Computed values

| Formula | Symmetry | Theory | Net moment per formula unit [μB] |
|---|---|---|---|
| rhombohedral RbBr$_3$ | R-3m, rhombohedral | r²SCAN | 0.00 |